Simulation summary

[DFT-PBEsol] CaSc2ZrO6 (R3), +2.4% shear strain between [11-20] and [0001]: lowest optical phonon at the zone centre (negative if imaginary) = 171.4 cm⁻¹, mean electronic relative permittivity = 4.559, long-wavelength refractive index (mean over directions) = 2.135
[DFT-r2SCAN] (011̄2) BaMg₂(PO₄)₂ surface (R3̄, no. 148), O termination above Mg, O and O, from the bulk band edges: surface ionization energy = 6.60 eV
[r²SCAN+U] Eu₂O(OH)₂ (P3̄m1, no. 164): mean spins with what they induce (Eu) = 6.99 μB
[r²SCAN+U] Pb₂MoO₄ (P4̄2₁c, no. 114): volume = 17.2 Å³ per atom